Calculations on InCsSe$_2$ (I$\bar{4}$2d) with r²SCANh yield a conventional cell volume (16 atoms) of 579.5 Å³.